Simulation summary

C$_9$H$_6$CoN$_6$O$_2$ (C2/m, #12) by r²SCAN+rVV10 shifted to the HSE06 gap → optical absorption edge at 1 μm⁻¹ (direct transitions only) 3.19 eV, computed onset energy in excess of the band gap E$_g$ 0.08 eV, optical absorption edge at 10 μm⁻¹ (direct transitions only) 4.96 eV, α at 589 nm (direct transitions only) 0.00 per μm, limiting efficiency of a 0.5-micrometre-thick solar cell based on the direct absorption spectrum 2.6 %
alpha-MgH$_2$ by r²SCAN shifted to the HSE06 gap → optical absorption edge at 1 μm⁻¹ (direct transitions only) 5.78 eV, computed onset energy in excess of the band gap E$_g$ 0.94 eV, optical absorption edge at 10 μm⁻¹ (direct transitions only) 5.96 eV, α at 589 nm (direct transitions only) 0.00 per μm, limiting efficiency of a 0.5-micrometre-thick solar cell based on the direct absorption spectrum 0.0 %
TlMnSbCl$_6$ (P312, #149) by r²SCAN+U+rVV10 shifted to the HSE06 gap → optical absorption edge at 1 μm⁻¹ (direct transitions only) 3.95 eV, computed onset energy in excess of the band gap E$_g$ 0.14 eV, optical absorption edge at 10 μm⁻¹ (direct transitions only) 4.07 eV, α at 589 nm (direct transitions only) 0.00 per μm, limiting efficiency of a 0.5-micrometre-thick solar cell based on the direct absorption spectrum 0.0 %
ε-VO(PO4) (Cc) by r²SCAN shifted to the HSE06 gap → optical absorption edge at 1 μm⁻¹ (direct transitions only) 3.43 eV, computed onset energy in excess of the band gap E$_g$ 0.12 eV, optical absorption edge at 10 μm⁻¹ (direct transitions only) 3.71 eV, α at 589 nm (direct transitions only) 0.00 per μm, limiting efficiency of a 0.5-micrometre-thick solar cell based on the direct absorption spectrum 1.6 %
BaHo$_2$O$_4$ (Pnma, #62) by r²SCAN shifted to the HSE06 gap (remark: 4f levels left out) → optical absorption edge at 1 μm⁻¹ (direct transitions only) 5.39 eV, computed onset energy in excess of the band gap E$_g$ 0.62 eV, optical absorption edge at 10 μm⁻¹ (direct transitions only) 6.54 eV, α at 589 nm (direct transitions only) 0.00 per μm, limiting efficiency of a 0.5-micrometre-thick solar cell based on the direct absorption spectrum 0.0 %
NiV2Te2O10 (P-1) by r²SCAN+U shifted to the HSE06 gap → optical absorption edge at 1 μm⁻¹ (direct transitions only) 3.26 eV, computed onset energy in excess of the band gap E$_g$ 0.24 eV, optical absorption edge at 10 μm⁻¹ (direct transitions only) 3.42 eV, α at 589 nm (direct transitions only) 0.00 per μm, limiting efficiency of a 0.5-micrometre-thick solar cell based on the direct absorption spectrum 2.3 %
KDySe$_2$ (R$\bar{3}$m, #166) by r²SCAN+rVV10 shifted to the HSE06 gap (remark: 4f levels left out) → optical absorption edge at 1 μm⁻¹ (direct transitions only) 3.58 eV, computed onset energy in excess of the band gap E$_g$ 0.88 eV, optical absorption edge at 10 μm⁻¹ (direct transitions only) 3.67 eV, α at 589 nm (direct transitions only) 0.00 per μm, limiting efficiency of a 0.5-micrometre-thick solar cell based on the direct absorption spectrum 0.7 %
BiRh(SeO3)3 (P212121) by r²SCAN shifted to the HSE06 gap → optical absorption edge at 1 μm⁻¹ (direct transitions only) 3.64 eV, computed onset energy in excess of the band gap E$_g$ 0.29 eV, optical absorption edge at 10 μm⁻¹ (direct transitions only) 4.69 eV, α at 589 nm (direct transitions only) 0.00 per μm, limiting efficiency of a 0.5-micrometre-thick solar cell based on the direct absorption spectrum 0.8 %
MnPuCl$_5$ (C2/c, #15) by r²SCAN+U+rVV10 shifted to the HSE06 gap → optical absorption edge at 1 μm⁻¹ (direct transitions only) 3.62 eV, computed onset energy in excess of the band gap E$_g$ 0.32 eV, optical absorption edge at 10 μm⁻¹ (direct transitions only) 5.78 eV, α at 589 nm (direct transitions only) 0.00 per μm, limiting efficiency of a 0.5-micrometre-thick solar cell based on the direct absorption spectrum 1.1 %
TlSrSCl (R3m) by r²SCAN+rVV10 shifted to the HSE06 gap → optical absorption edge at 1 μm⁻¹ (direct transitions only) 3.74 eV, computed onset energy in excess of the band gap E$_g$ 0.20 eV, optical absorption edge at 10 μm⁻¹ (direct transitions only) 4.11 eV, α at 589 nm (direct transitions only) 0.00 per μm, limiting efficiency of a 0.5-micrometre-thick solar cell based on the direct absorption spectrum 0.6 %
SrInPuO$_6$ (P$\bar{3}$1c, #163) by r²SCAN shifted to the HSE06 gap → optical absorption edge at 1 μm⁻¹ (direct transitions only) 3.15 eV, computed onset energy in excess of the band gap E$_g$ 0.11 eV, optical absorption edge at 10 μm⁻¹ (direct transitions only) 3.38 eV, α at 589 nm (direct transitions only) 0.00 per μm, limiting efficiency of a 0.5-micrometre-thick solar cell based on the direct absorption spectrum 3.4 %
KAuH$_2$Cl$_8$ (P$\bar{1}$, #2) by r²SCAN+rVV10 shifted to the HSE06 gap → optical absorption edge at 1 μm⁻¹ (direct transitions only) 3.37 eV, computed onset energy in excess of the band gap E$_g$ 0.43 eV, optical absorption edge at 10 μm⁻¹ (direct transitions only) 3.84 eV, α at 589 nm (direct transitions only) 0.00 per μm, limiting efficiency of a 0.5-micrometre-thick solar cell based on the direct absorption spectrum 2.7 %
MgNiPdF$_6$ (P4$_2$nm, #102) by r²SCAN+U shifted to the HSE06 gap → optical absorption edge at 1 μm⁻¹ (direct transitions only) 4.57 eV, computed onset energy in excess of the band gap E$_g$ 0.63 eV, optical absorption edge at 10 μm⁻¹ (direct transitions only) 5.69 eV, α at 589 nm (direct transitions only) 0.00 per μm, limiting efficiency of a 0.5-micrometre-thick solar cell based on the direct absorption spectrum 0.0 %
BiCl$_2$F (Immm, #71) by r²SCAN+rVV10 shifted to the HSE06 gap → optical absorption edge at 1 μm⁻¹ (direct transitions only) 4.07 eV, computed onset energy in excess of the band gap E$_g$ 0.41 eV, optical absorption edge at 10 μm⁻¹ (direct transitions only) 4.32 eV, α at 589 nm (direct transitions only) 0.00 per μm, limiting efficiency of a 0.5-micrometre-thick solar cell based on the direct absorption spectrum 0.0 %
RbLiSi$_2$O$_5$ (P2$_1$, #4) by r²SCAN shifted to the HSE06 gap → optical absorption edge at 1 μm⁻¹ (direct transitions only) 6.94 eV, computed onset energy in excess of the band gap E$_g$ 0.32 eV, optical absorption edge at 10 μm⁻¹ (direct transitions only) 8.57 eV, α at 589 nm (direct transitions only) 0.00 per μm, limiting efficiency of a 0.5-micrometre-thick solar cell based on the direct absorption spectrum 0.0 %
MgBeGeO$_4$ (I$\bar{4}$, #82) by r²SCAN shifted to the HSE06 gap → optical absorption edge at 1 μm⁻¹ (direct transitions only) 5.99 eV, computed onset energy in excess of the band gap E$_g$ 0.16 eV, optical absorption edge at 10 μm⁻¹ (direct transitions only) 6.58 eV, α at 589 nm (direct transitions only) 0.00 per μm, limiting efficiency of a 0.5-micrometre-thick solar cell based on the direct absorption spectrum 0.0 %
NiGeF$_4$ (Pmn2$_1$, #31) by r²SCAN+U shifted to the HSE06 gap → optical absorption edge at 1 μm⁻¹ (direct transitions only) 5.17 eV, computed onset energy in excess of the band gap E$_g$ 0.04 eV, optical absorption edge at 10 μm⁻¹ (direct transitions only) 5.66 eV, α at 589 nm (direct transitions only) 0.00 per μm, limiting efficiency of a 0.5-micrometre-thick solar cell based on the direct absorption spectrum 0.0 %
PbGa$_2$S$_4$ (Fddd, #70) by r²SCAN shifted to the HSE06 gap → optical absorption edge at 1 μm⁻¹ (direct transitions only) 3.40 eV, computed onset energy in excess of the band gap E$_g$ 0.17 eV, optical absorption edge at 10 μm⁻¹ (direct transitions only) 3.72 eV, α at 589 nm (direct transitions only) 0.00 per μm, limiting efficiency of a 0.5-micrometre-thick solar cell based on the direct absorption spectrum 1.6 %
CsCoScF6 (C2/m) by r²SCAN+U shifted to the HSE06 gap → optical absorption edge at 1 μm⁻¹ (direct transitions only) 6.00 eV, computed onset energy in excess of the band gap E$_g$ 0.90 eV, optical absorption edge at 10 μm⁻¹ (direct transitions only) 7.32 eV, α at 589 nm (direct transitions only) 0.00 per μm, limiting efficiency of a 0.5-micrometre-thick solar cell based on the direct absorption spectrum 0.0 %
C$_{14}$H$_8$S$_4$ (P$\bar{1}$, #2) by r²SCAN+rVV10 shifted to the HSE06 gap → optical absorption edge at 1 μm⁻¹ (direct transitions only) 2.81 eV, computed onset energy in excess of the band gap E$_g$ 0.04 eV, optical absorption edge at 10 μm⁻¹ (direct transitions only) 3.35 eV, α at 589 nm (direct transitions only) 0.00 per μm, limiting efficiency of a 0.5-micrometre-thick solar cell based on the direct absorption spectrum 6.8 %
C$_{10}$H$_{10}$Li$_2$O$_8$S$_2$ (P2$_1$/c, #14) by r²SCAN+rVV10 shifted to the HSE06 gap → optical absorption edge at 1 μm⁻¹ (direct transitions only) 3.80 eV, computed onset energy in excess of the band gap E$_g$ 0.00 eV, optical absorption edge at 10 μm⁻¹ (direct transitions only) 4.00 eV, α at 589 nm (direct transitions only) 0.00 per μm, limiting efficiency of a 0.5-micrometre-thick solar cell based on the direct absorption spectrum 0.2 %
GaCoLiF6 (P4_2nm) by r²SCAN+U shifted to the HSE06 gap → optical absorption edge at 1 μm⁻¹ (direct transitions only) 7.19 eV, computed onset energy in excess of the band gap E$_g$ 1.90 eV, optical absorption edge at 10 μm⁻¹ (direct transitions only) 7.99 eV, α at 589 nm (direct transitions only) 0.00 per μm, limiting efficiency of a 0.5-micrometre-thick solar cell based on the direct absorption spectrum 0.0 %
C$_6$H$_8$Br$_2$Cl$_4$N$_4$Pd (C2/c, #15) by r²SCAN+rVV10 shifted to the HSE06 gap → optical absorption edge at 1 μm⁻¹ (direct transitions only) 3.92 eV, computed onset energy in excess of the band gap E$_g$ 0.63 eV, optical absorption edge at 10 μm⁻¹ (direct transitions only) 4.75 eV, α at 589 nm (direct transitions only) 0.00 per μm, limiting efficiency of a 0.5-micrometre-thick solar cell based on the direct absorption spectrum 0.5 %
Tl$_2$PbTa$_2$O$_7$ (I4/mmm, #139) by r²SCAN shifted to the HSE06 gap → optical absorption edge at 1 μm⁻¹ (direct transitions only) 3.71 eV, computed onset energy in excess of the band gap E$_g$ 0.69 eV, optical absorption edge at 10 μm⁻¹ (direct transitions only) 3.95 eV, α at 589 nm (direct transitions only) 0.00 per μm, limiting efficiency of a 0.5-micrometre-thick solar cell based on the direct absorption spectrum 0.4 %
YAgW$_2$O$_8$ (C2/m, #12) by r²SCAN shifted to the HSE06 gap → optical absorption edge at 1 μm⁻¹ (direct transitions only) 4.73 eV, computed onset energy in excess of the band gap E$_g$ 0.22 eV, optical absorption edge at 10 μm⁻¹ (direct transitions only) 5.16 eV, α at 589 nm (direct transitions only) 0.00 per μm, limiting efficiency of a 0.5-micrometre-thick solar cell based on the direct absorption spectrum 0.0 %
C$_{11}$H$_9$ClN$_2$O$_2$ (P$\bar{1}$, #2) by r²SCAN+rVV10 shifted to the HSE06 gap → optical absorption edge at 1 μm⁻¹ (direct transitions only) 3.99 eV, computed onset energy in excess of the band gap E$_g$ 0.06 eV, optical absorption edge at 10 μm⁻¹ (direct transitions only) 4.08 eV, α at 589 nm (direct transitions only) 0.00 per μm, limiting efficiency of a 0.5-micrometre-thick solar cell based on the direct absorption spectrum 0.0 %
RbVO$_2$(SO$_4$)·3H$_2$O (P2$_1$, #4) by r²SCAN shifted to the HSE06 gap → optical absorption edge at 1 μm⁻¹ (direct transitions only) 4.75 eV, computed onset energy in excess of the band gap E$_g$ 0.06 eV, optical absorption edge at 10 μm⁻¹ (direct transitions only) 4.97 eV, α at 589 nm (direct transitions only) 0.00 per μm, limiting efficiency of a 0.5-micrometre-thick solar cell based on the direct absorption spectrum 0.0 %
KGeClF$_2$ (P2$_1$/m, #11) by r²SCAN shifted to the HSE06 gap → optical absorption edge at 1 μm⁻¹ (direct transitions only) 4.71 eV, computed onset energy in excess of the band gap E$_g$ 0.04 eV, optical absorption edge at 10 μm⁻¹ (direct transitions only) 4.75 eV, α at 589 nm (direct transitions only) 0.00 per μm, limiting efficiency of a 0.5-micrometre-thick solar cell based on the direct absorption spectrum 0.0 %
Tl$_2$GeF$_4$ (Fmm2, #42) by r²SCAN shifted to the HSE06 gap → optical absorption edge at 1 μm⁻¹ (direct transitions only) 3.92 eV, computed onset energy in excess of the band gap E$_g$ 0.40 eV, optical absorption edge at 10 μm⁻¹ (direct transitions only) 4.41 eV, α at 589 nm (direct transitions only) 0.00 per μm, limiting efficiency of a 0.5-micrometre-thick solar cell based on the direct absorption spectrum 0.1 %
KSrBeCl$_5$ (C2/c, #15) by r²SCAN+rVV10 shifted to the HSE06 gap → optical absorption edge at 1 μm⁻¹ (direct transitions only) 7.02 eV, computed onset energy in excess of the band gap E$_g$ 0.23 eV, optical absorption edge at 10 μm⁻¹ (direct transitions only) 7.62 eV, α at 589 nm (direct transitions only) 0.00 per μm, limiting efficiency of a 0.5-micrometre-thick solar cell based on the direct absorption spectrum 0.0 %
AgCuCrF6 (C2/c) by r²SCAN+U shifted to the HSE06 gap → optical absorption edge at 1 μm⁻¹ (direct transitions only) 3.28 eV, computed onset energy in excess of the band gap E$_g$ 0.05 eV, optical absorption edge at 10 μm⁻¹ (direct transitions only) 3.39 eV, α at 589 nm (direct transitions only) 0.00 per μm, limiting efficiency of a 0.5-micrometre-thick solar cell based on the direct absorption spectrum 2.1 %
Gd$_3$Y$_{13}$O$_{24}$ (P1, #1) by r²SCAN shifted to the HSE06 gap → optical absorption edge at 1 μm⁻¹ (direct transitions only) 5.62 eV, computed onset energy in excess of the band gap E$_g$ 0.09 eV, optical absorption edge at 10 μm⁻¹ (direct transitions only) 6.37 eV, α at 589 nm (direct transitions only) 0.00 per μm, limiting efficiency of a 0.5-micrometre-thick solar cell based on the direct absorption spectrum 0.0 %